formula & space group & case & functional & remark & result \\
\hline
Ba2CuO2F2 & I4/mmm & +3.6% shear strain between [110] and [001] & optB88-vdW & - & electronic density of states near the Fermi level (within about 0.2 eV) 0.107 states/eV per atom \\
Er$_2$O$_2$Se(0001) (P-3m1)/NbBO$_4$(100) (I4$_1$/amd) junction & - & - & r2SCAN+rVV10 & - & work of separation (WoS) 0.92 J/m²; minimum distance across the interface d$_{min}$ 2.02 angstrom; interface dipole potential step ΔV -0.97 eV \\
orthorhombic BaYPd$_2$Al$_4$ & Amm2 & - & BEEF-vdW & - & ΔE$_f$ -0.56 eV atom⁻¹ \\
cubic Ge$_3$As$_4$ & P-43m & - & DFT (r2SCAN) & - & linear pressure coefficient of E$_g$ -47.9 meV/GPa; calculated bandgap volume deformation potential α$_V$ 2.66 eV; calculated volume deformation potential of the minimum direct band gap 1.99 eV; bulk modulus (K) 55.5 GPa \\
tetragonal U$_2$BiN$_2$ & I4/mmm & - & DFT (r2SCAN) & - & magnetization M 0.64 μB per atom \\
C9H7NaO7 & P-1 & - & r2SCAN+rVV10 & - & ΔE$_{hull}$ 132 meV atom⁻¹; cohesive energy per atom 5.21 eV atom⁻¹; density 1.81 g cm⁻³ \\
orthorhombic La$_5$Y$_3$O$_{12}$ & I2$_1$2$_1$2$_1$ & - & hybrid DFT (HSE06) & - & calculated energy gap 4.67 eV \\
AcCuTeO6 & P312 & - & DFT-PBEsol & - & atomic volume 13.8 Å³ per atom \\
bilayer with PtSSe on top of Mo$_{0.25}$W$_{0.75}$Te$_2$ & - & - & r2SCAN+rVV10 with HSE06 band edges & this method failed a lab check: barrier for holes & valence band lineup (Mo$_{0.25}$W$_{0.75}$Te$_2$ measured from PtSSe) 1.150 eV \\
tetragonal TiPdBi & I4/mmm & - & DFT (r2SCAN) & - & free-carrier plasma energy without interband screening 5.34 eV; minimum Drude plasma frequency over polarization directions 2.84 eV; lowest-energy plasmon 13.63 eV; total solar absorptance of an opaque surface 40 %; visible light transmission (VLT) through a 10 nm film 29 %; width of the hyperbolic frequency range 0.00 eV \\
hexagonal CaPtP & P-6m2 & (11-20) surface plane, 16.1 Å thick film & DFT-PBEsol & - & workfunction 3.98 eV \\
hexagonal ZrNi$_2$Si & P6$_3$/mmc & - & DFT-PBEsol & - & atomic volume 13.5 Å³ per atom \\
trigonal NaTlRuF$_6$ & P312 & - & DFT (r2SCAN) & - & valence band edge splitting ΔE$_v$ between spin channels 0.68 eV; spin splitting between the conduction band edges 1.66 eV \\
SrMg2N2 & P-3m1 & Gd on Sr's site & r2SCAN with HSE06 band edges & further charges may be stable & number of unpaired spins in the +1 charge state (4f electrons not counted) 0.00; number of unpaired spins in the 0 charge state (4f electrons not counted) 1 \\
rhombohedral AgAu$_2$Sn$_4$ & R-3m & - & DFT (r2SCAN) & - & single-crystal elastic constant C11 96.9 GPa; single-crystal elastic constant C12 70.8 GPa; single-crystal elastic constant C13 57.0 GPa; single-crystal elastic constant C33 109 GPa; single-crystal elastic constant C44 17.9 GPa; single-crystal elastic constant C14 -3.9 GPa \\
monoclinic ordered Sr$_{0.5}$Ca$_{0.5}$Bi$_2$O$_4$ & Cm & +2.4% (100) biaxial strain, out-of-plane dimension fixed & r2SCAN+D4 & - & strain energy 6.347 meV atom⁻¹; mean in-plane stress (negative in compression) 2.292 GPa \\
monoclinic BaAu$_2$Al$_2$ & C2/c & - & DFT (r2SCAN) & - & average atomic basin volume of barium from Bader analysis 29.1 Å³; average atomic basin volume of gold from Bader analysis 37.6 Å³; average atomic basin volume of aluminum from Bader analysis 9.9 Å³ \\
tetragonal Ni$_2$IrAu & P4/mmm & - & DFT (r2SCAN) & - & Ni 3d contribution to N(E$_F$) in states per eV per Ni atom 0.97; Ir 5d contribution to N(E$_F$) in states per eV per Ir atom 1.26; Au 5d contribution to N(E$_F$) in states per eV per Au atom 0.14 \\
orthorhombic Ta$_6$CrOsRu$_4$ & Immm & - & PET-OMat-S (machine-learned potential) & - & softest optical mode frequency at q = 0 (negative if unstable) 70.11 cm^-1 \\
orthorhombic Ba$_2$TaO$_3$N & Cmcm & electron carriers & r2SCAN + SOC & - & maximum power factor per unit relaxation time (PF/τ) at room temperature 8.8 ×10¹⁰ W/(m K² s); maximum power factor per unit relaxation time (PF/τ) at 600 K 17 ×10¹⁰ W/(m K² s); maximum power factor per unit relaxation time (PF/τ) at 900 K 24 ×10¹⁰ W/(m K² s) \\
cubic WFe$_2$ & Fd-3m & - & r2SCAN + SOC & - & m$_{orb}$(W) for M ∥ a -0.032 Bohr magnetons; m$_{orb}$(Fe) for M ∥ a 0.082 Bohr magnetons \\
Sr3Mg2Au3In & Amm2 & - & DFT (r2SCAN) & - & average atomic basin volume of strontium from Bader analysis 20.0 Å³; average atomic basin volume of magnesium from Bader analysis 10.7 Å³; average atomic basin volume of gold from Bader analysis 41.7 Å³; average atomic basin volume of indium from Bader analysis 30.9 Å³ \\
Hf2TiO6 & P21/c & - & DFT (r2SCAN) & - & density 8.09 g cm⁻³; ΔE vs. competing phases 27 meV atom⁻¹; cohesive energy per atom 7.44 eV atom⁻¹ \\
triclinic CoAu$_2$(CN)$_8$·8H$_2$O & P-1 & - & r2SCAN+rVV10 & - & ΔE$_{hull}$ 293 meV atom⁻¹; cohesive energy per atom 4.38 eV atom⁻¹; density 2.65 g cm⁻³; formation energy E$_f$ calculated with spin–orbit coupling (SOC) -0.361 eV atom⁻¹ \\
orthorhombic ZnAlNOF$_6$ & Pnma & (010) surface plane & r2SCAN+rVV10 & - & surface energy γ 0.67 J/m² \\
monoclinic Hg$_3$TeSe$_2$ & Cc & electron carriers & r2SCAN + SOC & The undoped crystal's own electrons and holes change the coefficient by 10 μV/K or more up to 10¹⁸ per cm³ at 300 K, up to 10¹⁹ at 600 K and up to 10¹⁹ at 900 K, and the second set's often at heavier doping and lower temperature too. Those values hang on the gap, and on giving electrons and holes the same relaxation time. r2SCAN can close a real gap. HSE06 gives these bands a gap of 0.01 eV & maximum power factor per unit relaxation time (PF/τ) at room temperature 1.2 ×10¹⁰ W/(m K² s); maximum power factor per unit relaxation time (PF/τ) at 600 K 3.2 ×10¹⁰ W/(m K² s); maximum power factor per unit relaxation time (PF/τ) at 900 K 6.0 ×10¹⁰ W/(m K² s) \\
Ni2VGa & I4/mmm & - & DFT (r2SCAN) & - & real part of the dielectric function at 633 nm 11; absorptive part ε$_2$ of the complex permittivity for 633 nm light 20 \\
monoclinic Bi$_3$InSn$_2$Se$_8$ & C2/m & holes & r2SCAN + SOC & The undoped crystal's own electrons and holes change the coefficient by 10 μV/K or more up to 10²⁰ per cm³ at 300 K, up to 10²⁰ at 600 K and up to 10²¹ at 900 K, and the second set's often at heavier doping and lower temperature too. Those values, of which some even have their sign reversed, hang on the gap, and on giving electrons and holes the same relaxation time. r2SCAN usually makes a gap too narrow. HSE06 gives these bands a gap of 0.08 eV & thermopower at room temperature for a doping level of 1e+18 cm⁻³ -59 uV/K; thermopower at room temperature for a doping level of 1e+20 cm⁻³ 141 uV/K; thermopower at room temperature for a doping level of 1e+21 cm⁻³ 34 uV/K \\
monoclinic La$_2$RhSi & P2$_1$/m & - & DFT (r2SCAN) & - & single-crystal elastic constant C11 118 GPa; single-crystal elastic constant C12 54.0 GPa; single-crystal elastic constant C13 65.1 GPa; single-crystal elastic constant C22 103 GPa; single-crystal elastic constant C23 44.1 GPa; single-crystal elastic constant C33 96.2 GPa \\
trigonal ZnVAsO$_6$ & P-31c & holes & r2SCAN + SOC & - & maximum power factor per unit relaxation time (PF/τ) at room temperature 29 ×10¹⁰ W/(m K² s); maximum power factor per unit relaxation time (PF/τ) at 600 K 37 ×10¹⁰ W/(m K² s); maximum power factor per unit relaxation time (PF/τ) at 900 K 39 ×10¹⁰ W/(m K² s) \\
orthorhombic AgAl$_4$ & Immm & - & DFT (r2SCAN) & - & unscreened plasma frequency 9.69 eV; root-mean-square Fermi velocity 13.3 ×10⁵ m/s; interconnect figure of merit ρλ 7.21 ×10⁻¹⁶ Ω m²; lowest plasma frequency ω$_p$ 8.79 eV; Drude plasma energy (maximum over directions) 10.53 eV; electrical resistivity times electron mean free path (ρ·λ) for transport along the best axis 6.08 ×10⁻¹⁶ Ω m² \\
P4/mmm MnPd(101) on C2/c CaAl4O7(100) & - & - & r2SCAN+rVV10 with HSE06 band edges & this method failed a lab check: a barrier's change between two metals on one substrate & Schottky barrier height for electrons 1.63 eV; Schottky barrier height for holes 4.25 eV \\